DFT results

Formula & Symmetry & Functional & Result \\
\hline
Cu2TlAlSeS3 & P1 & HSE & unit-cell volume 170.0 Å³; number of atoms in the cell 8; volume per atom 21.25 Å³ \\
Nb2RuAl3 & P63/mmc & PET-MAD-S 1.6 (machine-learned potential) & unit-cell volume 184.4 Å³; number of atoms in the cell 12 \\
Zn4BeS3Te2 & R3m & r2SCAN+D3(BJ) & unit-cell volume (hexagonal axes, 30 atoms) 649.6 Å³ \\
CdIO3F & P2_12_12_1 & HSE & unit-cell volume 356.9 Å³; number of atoms in the cell 24 \\
indium monoselenide & F-43m & DFT-LDA & unit-cell volume (8 atoms) 262.3 Å³ \\
MnBaP2O7 & P-1 & GGA-PBEsol & unit-cell volume (Z = 2) 292.4 Å³ \\
In2O & Pn-3m & DFT-LDA & unit-cell volume (6 atoms) 120.7 Å³ \\
1T-zirconium ditelluride & P-3m1 & GGA-PBE & unit-cell volume (Z = 1) 96.57 Å³ \\